DFT results

NiSn (P6/mmm) by vdW-DF2 → conventional cell volume 118.4 Å³, number of atoms in the cell 6
ordered Mg0.5Zn0.5MoO4 (P2) by DFT-r2SCAN → conventional cell volume (12 atoms) 130.8 Å³
MgY2N (P63/mmc) by DFT-PBEsol → conventional cell volume (Z = 2) 171.7 Å³
ordered AuIn0.5Ga0.5Te2 (I-42m) by DFT-PBEsol → conventional cell volume 497.5 Å³, number of atoms in the cell 16, volume per atom 31.09 Å³
AlNbC2 (P63mc) by PET-OMAD-S (machine-learned potential) → conventional cell volume (Z = 2) 104.3 Å³
CdSn2O5 (Cmcm) by SevenNet-l3i5 (machine-learned potential) → conventional cell volume 471.0 Å³, number of formula units Z 4, volume per atom 14.72 Å³
TiSi2O6 (C2) by RPBE → conventional cell volume 269.4 Å³, number of atoms in the cell 18, volume per atom 14.97 Å³
L12-ordered Fe3Pt by DFT-PBEsol → conventional cell volume (4 atoms) 49.42 Å³, volume per atom 12.36 Å³
K2CuNbSe4 (Fddd) by DFT-PBE → conventional cell volume 1949 Å³, number of atoms in the cell 64
TmPt2Al (R-3m) by DFT-PBE → conventional cell volume (hexagonal axes) 642.2 Å³, number of formula units Z 9
MnFe2Co2Ni7 (P2/m) by DFT-r2SCAN → conventional cell volume 131.7 Å³, number of atoms in the cell 12, volume per atom 10.98 Å³
LaFe2In2B (P4/mmm) by DFT-PBEsol → conventional cell volume (6 atoms) 100.2 Å³
Ru4Pd5 (I4/mmm) by r2SCAN+rVV10 → conventional cell volume (Z = 2) 254.7 Å³
HfNbCN (R3m) by CHGNet 0.3.0 (machine-learned potential) → conventional cell volume (hexagonal axes) 139.9 Å³, number of atoms in the cell 12
ScRhS (F-43m) by DFT-PBEsol → conventional cell volume (Z = 4) 200.3 Å³
MgSnN2 (P21/c) by DFT-HSE06 → conventional cell volume (Z = 4) 231.8 Å³
W3Pt2Si4 (C2/m) by DFT-PBEsol → conventional cell volume (Z = 2) 257.3 Å³
WReB4 (P-6m2) by DFT-PBE → conventional cell volume (6 atoms) 56.28 Å³
LuFe6Ge3Si3 (P-6m2) by SevenNet-l3i5 (machine-learned potential) → conventional cell volume (Z = 1) 171.1 Å³, volume per atom 13.16 Å³
Pb3Ti2O7 (Cmc21) by HSE06+D3 → conventional cell volume 637.0 Å³, number of atoms in the cell 48
Hf2NiAl3 (R-3m) by DFT (LDA) → conventional cell volume (hexagonal axes) 279.1 Å³, number of atoms in the cell 18, volume per atom 15.51 Å³
Mg2PbSiBi4 (I-4) by DFT-r2SCAN → conventional cell volume (Z = 2) 578.5 Å³
Ca2Zn3O5 (R-3m) by PET-MAD-S 1.6 (machine-learned potential) → conventional cell volume (hexagonal axes) 334.6 Å³, number of atoms in the cell 30
MgZnO2 (R-3m) by PBE+U+D3(BJ)-ATM → conventional cell volume (hexagonal axes) 116.0 Å³, number of formula units Z 3, volume per atom 9.665 Å³